First-principles data

monoclinic AlZnNi3La [P2/m, monoclinic] by HSE12s+SOC => calculated band gap 0.00 eV
hexagonal BeHfGe [P63/mmc, hexagonal] by r²SCAN+rVV10 => bulk modulus 148 GPa